Computed values

GePbSn2Te4 [Pm] | r²SCAN+rVV10 | unit-cell volume (8 atoms): 253.4 Å³